Simulation summary

[DFT (r2SCAN)] Bi6Cr5Se16 (P-1): energy above hull = 43 meV/atom, cohesive energy = 3.22 eV/atom, states at Fermi level = 0.16 per eV per atom, unenhanced Sommerfeld coefficient = 10.3 mJ/(mol K²), density = 6.89 g/cm³, formation energy with spin-orbit coupling = -0.530 eV/atom
[r²SCAN+rVV10] BiRhS2 (P3m1): energy above hull = 83 meV/atom, cohesive energy = 4.09 eV/atom, states at Fermi level = 0.17 per eV per atom, unenhanced Sommerfeld coefficient = 1.56 mJ/(mol K²), density = 7.47 g/cm³, formation energy with spin-orbit coupling = -0.449 eV/atom
[DFT (r2SCAN)] Cu2Ag5Au4 (P2/m): energy above hull = 37 meV/atom, cohesive energy = 3.28 eV/atom, states at Fermi level = 0.26 per eV per atom, unenhanced Sommerfeld coefficient = 6.7 mJ/(mol K²), density = 13.12 g/cm³, formation energy with spin-orbit coupling = -0.030 eV/atom
[DFT (r2SCAN)] LaIrSnH2 (P63/mmc): energy above hull = 0.0 meV/atom, cohesive energy = 4.52 eV/atom, states at Fermi level = 0.56 per eV per atom, unenhanced Sommerfeld coefficient = 6.55 mJ/(mol K²), density = 9.47 g/cm³, formation energy with spin-orbit coupling = -0.721 eV/atom
[r²SCAN+rVV10] Tl4MgU3Te8 (R-3m): energy above hull = 1 meV/atom, cohesive energy = 3.89 eV/atom, states at Fermi level = 0.20 per eV per atom, unenhanced Sommerfeld coefficient = 7.5 mJ/(mol K²), density = 7.75 g/cm³, formation energy with spin-orbit coupling = -0.762 eV/atom
[DFT (r2SCAN)] Sn8Bi (I4/mmm): energy above hull = 233 meV/atom, cohesive energy = 2.92 eV/atom, states at Fermi level = 0.50 per eV per atom, unenhanced Sommerfeld coefficient = 10.53 mJ/(mol K²), density = 7.71 g/cm³, formation energy with spin-orbit coupling = 0.239 eV/atom
[DFT (r2SCAN)] Sc4Pd5Zn (P4/mmm): energy above hull = 15 meV/atom, cohesive energy = 4.66 eV/atom, states at Fermi level = 0.51 per eV per atom, unenhanced Sommerfeld coefficient = 11.9 mJ/(mol K²), density = 7.56 g/cm³
[DFT (r2SCAN)] Ca2Ni2Sn (C2/c): energy above hull = 93 meV/atom, cohesive energy = 3.71 eV/atom, states at Fermi level = 0.73 per eV per atom, unenhanced Sommerfeld coefficient = 8.60 mJ/(mol K²), density = 5.08 g/cm³, formation energy with spin-orbit coupling = -0.367 eV/atom
[DFT (r2SCAN)] MgRhPtAl (F-43m): energy above hull = 66 meV/atom, cohesive energy = 5.08 eV/atom, states at Fermi level = 0.43 per eV per atom, unenhanced Sommerfeld coefficient = 4.08 mJ/(mol K²), density = 10.23 g/cm³, formation energy with spin-orbit coupling = -0.956 eV/atom
[DFT (r2SCAN)] Co3Al2Si3 (P-1): energy above hull = 113 meV/atom, cohesive energy = 4.77 eV/atom, states at Fermi level = 0.28 per eV per atom, unenhanced Sommerfeld coefficient = 5.28 mJ/(mol K²), density = 5.43 g/cm³
[DFT (r2SCAN)] Ba3Ca4 (I4/mmm): energy above hull = 22 meV/atom, cohesive energy = 2.04 eV/atom, states at Fermi level = 0.72 per eV per atom, unenhanced Sommerfeld coefficient = 11.90 mJ/(mol K²), density = 2.56 g/cm³
[DFT (r2SCAN)] Ni9PtGe2 (P4/mmm): energy above hull = 43 meV/atom, cohesive energy = 4.76 eV/atom, states at Fermi level = 1.13 per eV per atom, unenhanced Sommerfeld coefficient = 31.9 mJ/(mol K²), density = 10.6 g/cm³, formation energy with spin-orbit coupling = -0.151 eV/atom
[DFT (r2SCAN)] NdPt2Si2 (P4/nmm) (remark: 4f levels left out): energy above hull = 0.0 meV/atom, states at Fermi level = 0.45 per eV per atom, unenhanced Sommerfeld coefficient = 5.35 mJ/(mol K²), density = 11.03 g/cm³, formation energy with spin-orbit coupling = -1.158 eV/atom
[DFT (r2SCAN)] Y4Pt5Cu (C2/m): energy above hull = 4 meV/atom, cohesive energy = 6.05 eV/atom, states at Fermi level = 0.40 per eV per atom, unenhanced Sommerfeld coefficient = 9.5 mJ/(mol K²), density = 11.48 g/cm³, formation energy with spin-orbit coupling = -1.139 eV/atom
[DFT (r2SCAN)] La4SiN2 (Cmcm): energy above hull = 58 meV/atom, cohesive energy = 5.37 eV/atom, states at Fermi level = 0.53 per eV per atom, unenhanced Sommerfeld coefficient = 8.75 mJ/(mol K²), density = 6.29 g/cm³
[DFT (r2SCAN)] Sr2Au3Zn4Al (P-4m2): energy above hull = 39 meV/atom, cohesive energy = 2.83 eV/atom, states at Fermi level = 0.48 per eV per atom, unenhanced Sommerfeld coefficient = 11.3 mJ/(mol K²), density = 8.38 g/cm³, formation energy with spin-orbit coupling = -0.512 eV/atom